Calculated properties

Sr2Au4Ge3As (P-4m2, tetragonal) / r2SCAN / electric field gradient (EFG) Vzz at strontium nuclei 1.23 ×10²¹ V/m² / EFG asymmetry parameter η at the Sr site 0.59 / modulus of the strontium nuclear quadrupole coupling e²Qq/h 9.05 MHz / highest zero-field quadrupole resonance frequency of the Sr nuclei 1.46 MHz / electric field gradient (EFG) Vzz at arsenic nuclei -7.88 ×10²¹ V/m² / EFG asymmetry parameter η at the As site 0.00
Rb2KTlI4 (P2/m, monoclinic) / r2SCAN+rVV10 / electric field gradient (EFG) Vzz at potassium nuclei 0.23 ×10²¹ V/m² / EFG asymmetry parameter η at the K site 0.09 / modulus of the potassium nuclear quadrupole coupling e²Qq/h 0.338 MHz / highest zero-field quadrupole resonance frequency of the K nuclei 0.169 MHz / electric field gradient (EFG) Vzz at thallium nuclei 1.01 ×10²¹ V/m² / EFG asymmetry parameter η at the Tl site 0.29
SrCu4SbP2 (P4/mmm, tetragonal) / r2SCAN / electric field gradient (EFG) Vzz at strontium nuclei -0.25 ×10²¹ V/m² / EFG asymmetry parameter η at the Sr site 0.00 / modulus of the strontium nuclear quadrupole coupling e²Qq/h 1.87 MHz / highest zero-field quadrupole resonance frequency of the Sr nuclei 0.311 MHz / electric field gradient (EFG) Vzz at copper nuclei -3.44 ×10²¹ V/m² / EFG asymmetry parameter η at the Cu site 0.04
Mn2Rh3Ir3 (Pmmm, orthorhombic) / r2SCAN / electric field gradient (EFG) Vzz at manganese nuclei -1.02 ×10²¹ V/m² / EFG asymmetry parameter η at the Mn site 0.63 / modulus of the manganese nuclear quadrupole coupling e²Qq/h 8.12 MHz / highest zero-field quadrupole resonance frequency of the Mn nuclei 2.28 MHz
NbCrGaC (P-3m1) / r2SCAN / electric field gradient (EFG) Vzz at niobium nuclei 2.27 ×10²¹ V/m² / EFG asymmetry parameter η at the Nb site 0.00 / modulus of the niobium nuclear quadrupole coupling e²Qq/h 17.6 MHz / highest zero-field quadrupole resonance frequency of the Nb nuclei 2.93 MHz / electric field gradient (EFG) Vzz at chromium nuclei 1.00 ×10²¹ V/m² / EFG asymmetry parameter η at the Cr site 0.00
CaZn7O8 (P3m1, trigonal) / r2SCAN / electric field gradient (EFG) Vzz at calcium nuclei 0.92 ×10²¹ V/m² / EFG asymmetry parameter η at the Ca site 0.00 / modulus of the calcium nuclear quadrupole coupling e²Qq/h 0.910 MHz / highest zero-field quadrupole resonance frequency of the Ca nuclei 0.195 MHz
MoRh6Pd (P4/mmm, tetragonal) / r2SCAN / electric field gradient (EFG) Vzz at molybdenum nuclei -1.02 ×10²¹ V/m² / EFG asymmetry parameter η at the Mo site 0.00 / modulus of the molybdenum nuclear quadrupole coupling e²Qq/h 0.544 MHz / highest zero-field quadrupole resonance frequency of the Mo nuclei 0.163 MHz / electric field gradient (EFG) Vzz at palladium nuclei -0.89 ×10²¹ V/m² / EFG asymmetry parameter η at the Pd site 0.00
V6W5Al (Immm) / r2SCAN / electric field gradient (EFG) Vzz at aluminum nuclei 0.29 ×10²¹ V/m² / EFG asymmetry parameter η at the Al site 0.10 / modulus of the aluminum nuclear quadrupole coupling e²Qq/h 1.03 MHz / highest zero-field quadrupole resonance frequency of the Al nuclei 0.309 MHz
Mn2Rh5SiB2 (P4/mbm, tetragonal) / r2SCAN / electric field gradient (EFG) Vzz at boron nuclei 0.12 ×10²¹ V/m² / EFG asymmetry parameter η at the B site 0.99 / modulus of the boron nuclear quadrupole coupling e²Qq/h 0.119 MHz / highest zero-field quadrupole resonance frequency of the B nuclei 0.069 MHz
Ru4RhPt4 (I4/mmm, tetragonal) / r2SCAN / electric field gradient (EFG) Vzz at ruthenium nuclei -1.68 ×10²¹ V/m² / EFG asymmetry parameter η at the Ru site 0.51 / modulus of the ruthenium nuclear quadrupole coupling e²Qq/h 18.7 MHz / highest zero-field quadrupole resonance frequency of the Ru nuclei 5.37 MHz / EFG asymmetry parameter η at the Rh site 0.00
YbNiIn4 (Cmcm, orthorhombic) / r2SCAN / electric field gradient (EFG) Vzz at nickel nuclei -1.07 ×10²¹ V/m² / EFG asymmetry parameter η at the Ni site 0.84 / modulus of the nickel nuclear quadrupole coupling e²Qq/h 4.19 MHz / highest zero-field quadrupole resonance frequency of the Ni nuclei 2.33 MHz
Zr4PdAu (Cmmm, orthorhombic) / r2SCAN / electric field gradient (EFG) Vzz at palladium nuclei -7.07 ×10²¹ V/m² / EFG asymmetry parameter η at the Pd site 0.09 / modulus of the palladium nuclear quadrupole coupling e²Qq/h 113 MHz / highest zero-field quadrupole resonance frequency of the Pd nuclei 33.8 MHz
YZrPb (P4/nmm) / r2SCAN / electric field gradient (EFG) Vzz at lead nuclei 1.11 ×10²¹ V/m² / EFG asymmetry parameter η at the Pb site 0.51
Y2RhIn3 (Pmm2, orthorhombic) / r2SCAN / electric field gradient (EFG) Vzz at rhodium nuclei 11.0 ×10²¹ V/m² / EFG asymmetry parameter η at the Rh site 0.40